First-principles data

Compound; Space group; Theory; Energy above hull [meV/atom]; Cohesive energy [eV/atom]; Density [g/cm³]; experiment
Ca3(PO4)2; R-3m; r2SCAN meta-GGA; 15; 5.87; 3.48; "density 3.452 g/cm³ (γ (tuite structure), synthetic, X-ray density, powder X-ray diffraction); Ca3(PO4)2 (phase not stated): cohesive energy 7278 kJ/mol (298 K, standard enthalpy of atomisation)"